DFT results

CdGe₂O₅ (space group P1̄) was studied in an optimally tuned hybrid (PBE-based), where its tuned share of exact exchange at short range equals 26.6 % and its spread of the Wannier function that it's tuned on equals 0.85 Å².